Calculated properties

| compound | space group | case | theory | remark | result |
|---|---|---|---|---|---|
| dysprosium orthogallate (DyGaO3) | #160 | - | r²SCAN | - | bulk modulus 180 GPa |
| Ag3(AsF6)F2 | C222 | - | r2SCAN+rVV10 | has imaginary modes | largest imaginary phonon frequency -52 cm-1; phonon cutoff frequency 735 cm-1; highest longitudinal-optic mode frequency at the Brillouin zone centre 732 cm-1 |
| PMCA Ag2ZnSnS4 | P-42m | P-42m order with 67% unlike pairs | HSE | - | calculated band-gap energy 1.4 eV |
| CmSCl | #14 | - | r2SCAN+rVV10 | - | Cm-site μ_spin magnitude (incl. SO coupling) 6.52 μ_B |
| Ag(001)/BaO(110) (rock salt structure) interface | - | - | r2SCAN+rVV10 | - | interface spacing 2.60 Å |
| C12H11N3OS | #2 | - | r2SCAN+rVV10 | - | electron effective mass at 8° from the a axis 3.7 m₀; electron effective mass at 16° from the c axis 6.2 m₀; effective mass of electrons (16° from the normal to the a–c plane) 12 m₀ |
| Bi6O20P4Sr | #2 | hole carriers | HSE06 + spin-orbit coupling | The holes are so heavy that they may hop rather than move in bands, which the calculation assumes | maximum S²σ/τ at 300 K 8.9 ×10¹⁰ W/(m K² s); maximum S²σ/τ at 600 K 11 ×10¹⁰ W/(m K² s) |
| P-4m2 InGaSb2(100) [zincblende (110)] on I-42d CuGaSe2(110) | - | - | r2SCAN+rVV10 with HSE06 band edges | - | valence band lineup (InGaSb2 measured from CuGaSe2) 0.794 eV; conduction band lineup (InGaSb2 measured from CuGaSe2) -0.457 eV |
| C3Mo4Nb2Zn3 | #15 | - | r²SCAN | - | DOS at E_F 0.46 per eV per atom |
| HoNi10Si2 | P4/nmm | - | r²SCAN | - | holmium 5d density of states at the Fermi energy per eV per holmium atom 0.19; nickel 3d density of states at the Fermi energy per eV per nickel atom 0.82; silicon 3p density of states at the Fermi energy per eV per silicon atom 0.23 |
| PbFeCl5 | C2/c | - | r2SCAN+U+rVV10 | - | convex hull distance ΔE_hull 111 meV/atom; mass per unit volume 3.28 g/cm3; formation energy E_f calculated with spin–orbit coupling (SOC) -1.041 eV per atom |
| β-gallium oxide | #12 | Ga-site Sn adjacent to Ga-site Sn | HSE | shallow levels aren't counted | only stable charge state 2 e |
| Hf3Pt3Sb4 | I-43d | - | r²SCAN | - | stiffness matrix element C11 227 GPa; stiffness matrix element C12 100 GPa; stiffness matrix element C44 48.1 GPa |
| Ba2Na2O2S4U | #2 | O-site Cl, on 1 of 6 sublattice sites | GGA-PBEsol | doubtful | max. atomic spin moment m_s 0.714 μ_B |
| O8Sn3Sr2 | #12 | at a temperature of 600 K | r²SCAN | - | phonon frequency below which 50% of the heat is carried for a grain size of 100 nm 69 cm-1; phonon frequency below which 90% of the heat is carried for a grain size of 100 nm 187 cm-1 |
| O6PuSr3 | #148 | - | r²SCAN | - | hole effective mass in the ab plane 16 m₀; hole eff. mass (c direction) 17 m₀ |